r2SCAN predicts that tin tungstate (SnWO4) in I4_1/amd has a total magnetic moment per formula unit of 0.00 μB.